Ge/Si(110) heterostructure with an interfacial Ge or Si atom replaced by Tl, sheet concentration of 0.8×10¹⁴ atoms/cm² by r²SCAN -> energy change on moving the impurity from bulk silicon to the interface -0.28 eV, energy change on moving the impurity from bulk germanium to the interface 0.01 eV
SrCuAu4In2 (space group R-3m) by r²SCAN -> ⟨V_Bader⟩(Sr) 19.8 Å^3, ⟨V_Bader⟩(Cu) 12.0 Å^3, ⟨V_Bader⟩(Au) 25.3 Å^3, ⟨V_Bader⟩(In) 19.1 Å^3
Fr5AgCl4 (space group I4/mmm) by r²SCAN+rVV10 -> formation energy per atom -1.7 eV atom⁻¹
C5Si2Sn (space group I-4, no. 82) by HSE -> calculated VBM–CBM gap 1.8 eV
Ir3Li3Si2SnTi3 (space group Imm2, no. 44) by HSE -> cell length a 4.260 angstrom, unit-cell parameter b 12.80 angstrom, c 6.066 angstrom, ρ_calc 9.196 g/cm³, average nearest-neighbor distance 2.541 angstrom, minimum distance from Si to its nearest neighbors 2.549 angstrom
Al3Ni2Tm (space group P6/mmm, no. 191), (0001) slab, terminated by TmNi6Al3 over Tm2Al6 by r²SCAN -> workfunction 4.5 eV
MgMn2Ni9 (space group P4/mmm, no. 123) by r²SCAN -> on-site magnetic moment m_Mg -0.04 μ_B, on-site magnetic moment m_Mn 3.51 μ_B
AcCsI6In2 (space group R3, no. 146) by r²SCAN+rVV10 -> formation energy relative to the convex hull 98 meV/atom, E_coh 3.09 eV atom⁻¹, ρ_calc 4.47 g/cm³, ΔEf with SOC -1.205 eV atom⁻¹
Mn6CoIr (space group Amm2) by r²SCAN+SOC -> spin magnetisation 0.93 T
Sr3ZnSn3 (space group C2/m) by r²SCAN -> ρλ figure of merit along the worst transport axis 164 ×10⁻¹⁶ Ω m²
In2SeTe2 (space group Cc, no. 9) by r²SCAN+rVV10 -> bulk modulus B0 24 GPa
AlCHfNb (space group P6_3mc, no. 186) by DFT-LDA -> formation energy per atom -0.7 eV atom⁻¹
LaNi2Zn4 (space group P4_2/mnm, no. 136) by r²SCAN -> modulus of elasticity in shear 34.4 GPa, Young's modulus (Y) 93.1 GPa, lateral contraction ratio ν 0.35, ρ_calc 7.82 g/cm³, incompressibility K 104 GPa, elastic anisotropy index Aᵁ 0.34
ZrCo5 (space group F-43m), -1.2% uniaxial strain along [111] by DFT-LDA -> mean density of states in a window of roughly ±0.2 eV centred on EF 1.420 states/eV per atom, spin polarization around the Fermi energy -64.52 %, largest atomic spin magnetic moment 1.627 μ_B, MAE per atom (> 0 for easy axis) -0.012 meV/atom, volumetric magnetocrystalline anisotropy Kmc (positive for easy axis, negative for easy plane) -0.167 MJ/m³, μ_orb of the most magnetic element 0.072 μ_B
CrFeV2 (space group Fm-3m, no. 225), (210) slab, spin polarisation off by GGA-PBEsol -> workfunction 4.2 eV
Cu2Zn(SO3)2·2H2O (space group P2_1/c, no. 14) by r²SCAN shifted to the HSE06 gap -> 589 nm refractive index for polarization 52° off the c-axis 1.78, refractive index at 589 nm in a direction 19° from the a axis 1.79, nb(589 nm) 1.86
Ba4GaPd4 (space group P4_2/n, no. 86) by r²SCAN -> intraband plasma frequency 2.00 eV, rms electron group velocity at EF 2.78 ×10⁵ m/s, figure of merit ρ0λ 36.6 ×10⁻¹⁶ Ω m², plasma frequency along the direction where it is lowest 1.96 eV, highest plasma frequency ωp in any direction 2.08 eV, ρλ along the most favorable axis 35.3 ×10⁻¹⁶ Ω m²
CuIn2PSe2 (space group I-4m2, no. 119) by r²SCAN+SOC (remark: The undoped crystal's own electrons and holes change the coefficient by 10 μV/K or more up to 10¹⁸ per cm³ at 300 K, up to 10¹⁹ at 600 K and up to 10²⁰ at 900 K, and the second set's often at heavier doping and lower temperature too. Those values, of which some even have their sign reversed, hang on the gap, and on giving electrons and holes the same relaxation time. r2SCAN usually makes a gap too narrow) -> relaxation-time-normalized electrical conductivity of the undoped crystal parallel to the a axis at 300 K 0.12 ×10¹⁸ per Ω m s, relaxation-time-normalized electrical conductivity of the undoped crystal parallel to the a axis at 600 K 0.84 ×10¹⁸ per Ω m s, relaxation-time-normalized electrical conductivity of the undoped crystal parallel to the a axis at 900 K 2.1 ×10¹⁸ per Ω m s, undoped electrical conductivity over relaxation time along the c axis at 600 K 0.87 ×10¹⁸ per Ω m s, undoped electrical conductivity over relaxation time along the c axis at 900 K 2.1 ×10¹⁸ per Ω m s
SSe2TeVW (space group P3m1, no. 156) by r²SCAN+rVV10 -> mean density of states in a window of roughly ±0.4 eV centred on EF 0.288 states/eV per atom, spin polarization around the Fermi energy 6.69 %, largest atomic spin magnetic moment 1.193 μ_B
Cr2Pd8V (space group C2/m, no. 12) by r²SCAN -> V 3d partial density of states at the Fermi level per eV per V atom 1.88, Cr 3d partial density of states at the Fermi level per eV per Cr atom 1.13, Pd 4d partial density of states at the Fermi level per eV per Pd atom 0.52
BiEu2K2Sb (space group P4mm, no. 99) by r²SCAN+U -> average spin moment per Eu atom including induced moments 6.96 μ_B
Al4HfTa2 (space group I4/mmm, no. 139) by rev-vdW-DF2 -> volume per atom 17 Å³ per atom
BaFeN3 (space group Pmc2_1, no. 26) by r²SCAN -> volume per atom 18 Å³ per atom
titanium aluminide contact to AlGaAs2(001) by r²SCAN -> interface energy 0.35 J m⁻²